crystal; symmetry; case; theory; remark; result
Gd-Au-Bi compound Gd3Au3Bi4; I-43d; at 600 K; r2SCAN+rVV10; -; "cutoff frequency for 50% of the phonon heat transport in 100 nm grains 26 1/cm; cutoff frequency for 90% of the phonon heat transport in 100 nm grains 73 1/cm"
CaHfN2 (calcium hafnium nitride); I41/amd; -; GGA-PBEsol; -; lowest zone-center optical phonon frequency (negative if imaginary) -180.9 1/cm
Al1 As1 B3 P3; Amm2; at 3 GPa; GFN1-xTB (tight binding); -; lowest zone-center optical phonon frequency (negative if imaginary) -78.66 1/cm
Sr2Ag2In; C2/m; -; r²SCAN; -; "plasma frequency 3.00 eV; root mean square (RMS) electron velocity on the Fermi surface 3.94 ×10⁵ m/s; ρ_0 × λ 23.6 ×10⁻¹⁶ Ω m²; smallest intraband plasma frequency 2.27 eV; ω_p,max 3.63 eV; ρ × λ (best axis) 16.5 ×10⁻¹⁶ Ω m²"
kesterite Na2ZnSnS4; -; temperature: 300; HSE; -; lattice part of the thermal conductivity parallel to c at 300 K (Boltzmann transport theory, HSE06 hybrid DFT) 2.01 W/(m K)
RhSeF; P3m1; -; r2SCAN+rVV10; -; "EFG V_zz (Rh) -0.68 ×10²¹ V/m²; EFG asymmetry parameter η at the Rh site 0.00; EFG V_zz (Se) -20.5 ×10²¹ V/m²; EFG asymmetry parameter η at the Se site 0.00; EFG V_zz (F) -2.60 ×10²¹ V/m²; EFG asymmetry parameter η at the F site 0.00"
In4Ga5Bi; Pmmn; -; r²SCAN; -; "EFG V_zz (Bi) 6.65 ×10²¹ V/m²; EFG asymmetry parameter η at the Bi site 0.14; modulus of the bismuth nuclear quadrupole coupling e²Qq/h 67.9 MHz; max. NQR freq. (Bi) 11.3 MHz"
KPuBr6 (potassium plutonium bromide); R-3; -; r2SCAN+rVV10 shifted to the HSE06 gap; -; "computed excess of the optical onset over the energy gap 0.15 eV; E_onset (direct absorption, α = 10/μm) 1.78 eV; α_dir(589 nm) 13 per μm; maximum theoretical PV efficiency for a 0.5-micrometer-thick absorber (direct absorption only) 27.0 %"
Mn2CrSe4; P1; -; r²SCAN; -; enthalpy of formation -0.7 eV per atom
Be2 Cd3 Se1 Te4; I-4m2; -; r2SCAN+rVV10; -; average electron effective mass 0.14 m₀
Sr-Ag-Au-Al compound Sr2AgAu3Al4; P-4m2; -; r²SCAN; -; volume 21 A^3/atom
Nb-Ag compound Nb3Ag; Pm-3n; (310) surface; r2SCAN+rVV10; -; surface formation energy 2.5 J/m²
Ag2PbO2; C2/c; (20-1) surface, ending in half a plane of PbO2 over 2 Ag; r²SCAN; -; "E_CBM − E_SS (lowest unoccupied surface state) 0.56 eV; mean tensile surface stress (τ_11 + τ_22)/2 0.2 N/m"
RbCaMnBr5; C2/c; -; r2SCAN+U+rVV10; -; computed bandgap energy 4.5 eV
Cr2GaC MAX phase; P63/mmc; -3% biaxial strain in the (0001) plane; PET-MAD-S 1.6 (machine-learned potential); -; "E(ε) − E(0) 24.23 meV atom⁻¹; mean in-plane stress (negative in compression) -12.23 GPa"
Zr-Pd-Al compound Zr2PdAl2; P4/mbm; -; r²SCAN; -; enthalpy of formation -0.7 eV per atom
Cu1 Ge1 O1 P1; R3m; -; HSE; -; volume 16 A^3/atom
Ga7P3Bi2Sb2; R3m; -; rev-vdW-DF2; doubtful: it includes the strain energy of another functional's geometry; enthalpy of formation -0.1 eV per atom
CeScSi (cerium scandium silicide); I4/mmm; -; r²SCAN; -; "imaginary dielectric function ε_2 (interband only) at 0.5 eV 23; imaginary dielectric function ε_2 (interband only) at 0.75 eV 18; imaginary dielectric function ε_2 (interband only) at 1 eV 21; imaginary dielectric function ε_2 (interband only) at 1.25 eV 21; imaginary dielectric function ε_2 (interband only) at 1.5 eV 20; imaginary dielectric function ε_2 (interband only) at 2 eV 17"
Sr4Bi2O (strontium bismuth oxide); I4/mmm; -; GW (G₀W₀@r2SCAN); -; "computed lowest direct bandgap 2.03 eV; VBM quasiparticle weight Z 0.78; quasiparticle residue at the bottom of the conduction band 0.78; computed E_g^SOC 1.38 eV; computed SOC-corrected minimum direct gap 1.52 eV"
Th-Zn compound Th2Zn; I4/mcm; -; r²SCAN; -; (ρλ)_max (worst transport axis) 15.5 ×10⁻¹⁶ Ω m²
KCr2SnO8; P1; -; HSE; -; "computed lowest direct bandgap 1.87 eV; computed E_g^SOC 1.84 eV"
AgCoF6 (silver cobalt fluoride); P-1; -; r2SCAN+U; -; compression modulus 28 GPa
Ni9Ga2Sn; P4/mmm; -; r²SCAN; -; "(ρλ)_max (worst transport axis) 18.5 ×10⁻¹⁶ Ω m²; degree of spin polarization of the current 15 %"
Cs1 F4 O10 P3 Ti2; P2/c; -; r²SCAN; -; "EFG V_zz (Cs) -4.65 ×10²¹ V/m²; EFG asymmetry parameter η at the Cs site 0.15; modulus of the cesium nuclear quadrupole coupling e²Qq/h 0.385 MHz; max. NQR freq. (Cs) 0.082 MHz; EFG V_zz (Ti) -0.75 ×10²¹ V/m²; EFG asymmetry parameter η at the Ti site 0.88"
CdBeS2; Pna21; -; r²SCAN; -; "Fröhlich polaron constant α of conduction electrons 0.738; binding energy of the electron polaron 33 meV; electron polaron effective mass 0.33 m₀; Fröhlich electron-phonon coupling parameter for holes 1.33; polaronic binding energy of a hole 59 meV; ⟨ħω_LO⟩ 44 meV"
CaMg30ZnO32 (calcium magnesium zinc oxide); P4/mmm; -; r²SCAN; -; "NN Mg–O separation 2.01 Å; NN Zn–O separation 2.12 Å; NN Ca–O separation 2.22 Å"
Li2CdI4; P-42m; -1.2% biaxial strain in the (001) plane; r²SCAN; -; "lowest zone-center optical phonon frequency (negative if imaginary) 39.57 1/cm; mean clamped-ion dielectric constant 3.493; mean long-wavelength refractive index 1.869; birefringence (n_e − n_o) 0.006"
Zn2FeTaO6 (zinc iron tantalum oxide); P21/m; -; r²SCAN; -; "Néel transition temperature 142 K; T_MFA 296 K; paramagnetic Curie temperature θ_p -298 K; magnon bandwidth 34 meV; spin-wave velocity v_sw (maximum) 18 km s⁻¹; lowest magnon propagation speed 7.2 km s⁻¹"
RbRaVS4; P21/m; -; HSE; -; computed bandgap energy 2.6 eV
Fe-Co-Al compound FeCo4Al; C2/m; -; r²SCAN; -; "EFG V_zz (Fe) 1.33 ×10²¹ V/m²; EFG asymmetry parameter η at the Fe site 0.54; EFG V_zz (Al) 0.60 ×10²¹ V/m²; EFG asymmetry parameter η at the Al site 0.26; modulus of the aluminum nuclear quadrupole coupling e²Qq/h 2.11 MHz; max. NQR freq. (Al) 0.625 MHz"
Y2IrZnC (yttrium iridium zinc carbide); P4/mmm; -; r²SCAN; -; "imaginary dielectric function ε_2 (interband only) at 3 eV 13; imaginary dielectric function ε_2 (interband only) at 5 eV 5.0"